Computed values

Task: estimate the rev-vdW-DF2 result for NaTi2Cl6 (space group P-31m).
Answer: cell volume V 205.6 Å³ and number of atoms in the cell 9

Q: What does DFT-PBE give for GaInAsSb (space group R3m)?
A: The cell volume V (hexagonal axes) is 357.7 Å³ and the number of formula units Z is 3.

Task: estimate the hybrid DFT (HSE06) result for In5AlSb3As3 (space group P3m1).
Answer: cell volume V 368.8 Å³ and number of formula units Z 1

Q: What does DFT (r2SCAN) give for Ba2Ni2Cu (space group P63mc)?
A: The cell volume V is 284.9 Å³, the number of formula units Z is 2 and the volume per atom is 28.49 Å³.

Task: estimate the r2SCAN+rVV10 result for BaPoO3 (space group R3c).
Answer: cell volume V (hexagonal axes, 30 atoms) 513.6 Å³

Q: What does PET-OMAD-S (machine-learned potential) give for Ba2LuWO6 (space group C2/m)?
A: The cell volume V is 287.4 Å³ and the number of formula units Z is 2.

Task: estimate the DFT (r2SCAN) result for Sc2MgHf (space group P4/mmm).
Answer: cell volume V (4 atoms) 93.68 Å³ and volume per atom 23.42 Å³

Q: What does DFT-PBEsol give for Sc8Bi3SbS4 (space group Fmm2)?
A: The cell volume V (Z = 4) is 1375 Å³.

Task: estimate the DFT (r2SCAN) result for WFe5Al4 (space group P4/mmm) (remark: doubtful: it relaxed to a cell whose proportions differ from the given one's by over 8%).
Answer: cell volume V (10 atoms) 128.0 Å³

Task: estimate the MACE-MPA-0 (machine-learned potential) result for A-type Lu2O3 (space group P-3m1).
Answer: cell volume V (Z = 1) 63.48 Å³ and volume per atom 12.70 Å³

Task: estimate the hybrid DFT (HSE06) result for AgHg2AlSe4 (space group I-42m).
Answer: cell volume V 433.3 Å³ and number of atoms in the cell 16

Q: What does DFT (r2SCAN) give for Li2Sc2CS2 (space group R-3m)?
A: The cell volume V (hexagonal axes, Z = 3) is 310.2 Å³ and the volume per atom is 14.77 Å³.

Task: estimate the DFT-PBE result for Cs4EuAl2Te6 (space group C2/m).
Answer: cell volume V 1274 Å³, number of atoms in the cell 26 and volume per atom 49.00 Å³

Q: What does DFT (r2SCAN) give for calcium dioxide (space group Immm)?
A: The cell volume V is 76.20 Å³ and the number of formula units Z is 2.

Task: estimate the hybrid DFT (HSE06) result for MgSc4Al5 (space group P4/mmm).
Answer: cell volume V 191.7 Å³ and number of formula units Z 1

Task: estimate the r2SCAN+rVV10 result for Ni3UO6 (space group Cmc21).
Answer: cell volume V 449.2 Å³ and number of atoms in the cell 40